Calculated properties

Q: What does r²SCAN give for tetragonal Sr$_4$Au$_2$O (space group I4/mmm)?
A: The VLT (10 nm film) is 66 %, the energy width ΔE of the hyperbolic window is 0.00 eV and the absorptive part ε$_2$ of the interband dielectric function averaged from 800 to 2500 nm is 22.